In experiments on Te (P3121), the band gap is 0.34 eV (crystalline Te). At the hybrid DFT (HSE06) level, Te (C2/m) shows a calculated energy gap of 0.0 eV. At the DFT (r2SCAN) level, Nb$_{2}$CrRu (Fm$\bar{3}$m) shows a reflectivity for light of wavelength 450 nm of 61 %, a reflectivity for light of wavelength 550 nm of 64 %, a reflectivity for light of wavelength 633 nm of 69 % and a reflectivity for light of wavelength 650 nm of 70 %.